DFT results

When FeNiF4 (space group Cmmm) is calculated with GGA-PBEsol, the volume of the conventional unit cell is 134.5 Å³ and the number of atoms in the cell is 12.
When GeCPb6 (space group Cmm2) is calculated with r²SCAN, the volume of the conventional unit cell (16 atoms) is 559.4 Å³.
When lead nickelate (PbNiO3) (space group R-3, #148) is calculated with r2SCAN+U, the volume of the conventional unit cell (hexagonal axes, Z = 6) is 360.3 Å³ and the volume per atom is 12.01 Å³.
We ran r²SCAN on Zr2AuH2 (space group I4/mmm, #139) and found that its volume of the conventional unit cell is 134.9 Å³ and its number of formula units Z is 2.
We ran r2SCAN+U+rVV10 on Cs2TiI4 (space group Fmmm) and found that its volume of the conventional unit cell is 1269 Å³, its number of atoms in the cell is 28 and its volume per atom is 45.33 Å³.
When Ni2AgAu (space group P2/m, #10) is calculated with SevenNet-0 (machine-learned potential), the volume of the conventional unit cell (4 atoms) is 58.49 Å³.
When Heusler TiCu2Al is calculated with GGA-PBEsol, the volume of the conventional unit cell (16 atoms) is 211.7 Å³.
We ran SOGGA on Y2B (space group R-3m, #166) and found that its volume of the conventional unit cell (hexagonal axes, Z = 3) is 214.5 Å³.
We ran r2SCAN+rVV10 on Janus SnSSe and found that its volume of the conventional unit cell (Z = 1) is 74.04 Å³.
When SnSiO4 (space group Pmn2_1, #31) is calculated with rigid-ion Morse (force field), the volume of the conventional unit cell is 121.5 Å³ and the number of formula units Z is 2.
When Al3InN4 (space group P-43m, #215) is calculated with GGA-PBE, the volume of the conventional unit cell is 94.69 Å³, the number of formula units Z is 1 and the volume per atom is 11.84 Å³.
We ran r²SCAN on LiAlSi (space group P4/nmm) and found that its volume of the conventional unit cell (6 atoms) is 106.7 Å³.